First-principles data

compound & symmetry & system & theory & result \\
\hline
monoclinic Co$_5$(TeO$_3$)$_4$Br$_2$ & C2/c, No. 15 & - & r²SCAN+U+rVV10 & m$_h$ at 3° to the (001) plane normal 3.3 m₀; m*$_h$,b 6.2 m₀; m$_h$* (3° from a) 33 m₀ \\
orthorhombic C$_5$H$_8$Cu$_2$N$_4$ & Pna2$_1$, No. 33 & - & r²SCAN + spin-orbit coupling & valence-band spin splitting 0.00 meV; conduction band spin-splitting energy 0.00 meV \\
MnPd2O6 & P-31m & at 300 K & r²SCAN+rVV10 & size of cubic forces relative to harmonic forces in per cent for classical thermal motion 13; % of heat-carrying phonon scattering from 4ph processes 3; tunnelling contribution as a percentage of thermal conductivity 1 \\
PbAlO(BO3) & Pnma & holes & HSE06 + spin-orbit coupling & S at carrier concentration 1e+18 cm⁻³ and T = 900 K 671 μV K⁻¹; S at carrier concentration 1e+19 cm⁻³ and T = 900 K 473 μV K⁻¹; S at carrier concentration 1e+20 cm⁻³ and T = 900 K 278 μV K⁻¹; S at carrier concentration 1e+21 cm⁻³ and T = 900 K 108 μV K⁻¹ \\
Sc8CuRuRh2 & I4/mmm & - & DFT-PBEsol & softest optical mode frequency at q = 0 (negative if unstable) 72.37 1/cm \\
monoclinic SrSe$_2$F$_{10}$ & C2/c, No. 15 & - & r²SCAN+rVV10 & nearest-neighbour bond length d(Se–F) 1.77 Å; nearest-neighbour bond length d(Sr–F) 2.53 Å \\
hexagonal GdCd$_3$ & P6$_3$/mmc, No. 194 & - & DFT-r2SCAN & net magnetization 1.87 μ_B/atom \\
tetragonal Mg$_4$PtZn$_3$ & P4/mmm, No. 123 & - & DFT-r2SCAN & reflectivity for light of wavelength 450 nm 80 %; reflectivity for light of wavelength 550 nm 82 %; reflectivity for light of wavelength 633 nm 85 %; reflectivity for light of wavelength 650 nm 84 % \\